Task: estimate the r²SCAN result for orthorhombic Ca2 Cd1 Pt2(001) surface (Immm) (Ca-terminated, with Pt2Cd beneath).
Answer: mean of the two principal surface stresses (tension positive) 1.6 N/m

Task: estimate the r²SCAN result for orthorhombic Al2 Ca3 Si2(011) surface (Immm) (terminated by a half-occupied layer of Ca, with Ca and Si beneath).
Answer: mean of the two principal surface stresses (tension positive) 0.2 N/m

Task: estimate the r²SCAN result for trigonal N1 Zr6(10-11) surface (P-31m) (Zr-terminated, with Zr, Zr and N beneath).
Answer: mean of the two principal surface stresses (tension positive) 1.9 N/m

Q: What does r²SCAN give for monoclinic Mn1 O12 V5(100) surface (C2) (terminated by 3 O, with O, 2 V and 2 O beneath)?
A: The mean of the two principal surface stresses (tension positive) is -0.1 N/m.

Task: estimate the r²SCAN result for kotoite-type Cd3(BO3)2(001) surface (Cd-terminated, with 2 O beneath).
Answer: mean of the two principal surface stresses (tension positive) -0.4 N/m

Task: estimate the r²SCAN result for the (103) surface of YRu2Ge2 (I4/mmm) (ending in Ru over Ge).
Answer: mean of the two principal surface stresses (tension positive) 0.9 N/m

Task: estimate the r²SCAN+rVV10 result for triclinic F3 O1 Sb1(010) surface (P-1) (terminated by 2 F, with Sb beneath).
Answer: mean of the two principal surface stresses (tension positive) 0.3 N/m

Q: What does r²SCAN give for tetragonal Cu1 Ga1 O3 S1 Sr2(001) surface (P4/nmm) (O-terminated, with Sr beneath)?
A: The mean of the two principal surface stresses (tension positive) is 1.7 N/m.